Calculated properties

[HSE06+BSE] tetragonal Na2 Nb1 O4 Tl1 (space group I4̄2m), -1% biaxial strain in the (110) plane: E_B of the lowest-lying direct exciton = 0.638 eV, first bright exciton energy E_X = 4.083 eV, refractive index n at 589 nm with electron-hole interaction = 2.180